{"compound": "LiC2S2", "space_group": "C2/m", "method": "LDA", "unit cell volume (Z = 4) [Å³]": 332.2, "volume per atom [Å³]": 16.61}